First-principles data

GGA-PBEsol predicts that Ca2GaSe4 (P2_1/c) has an average distance from the Ca site to its first coordination shell of 3.163 Å.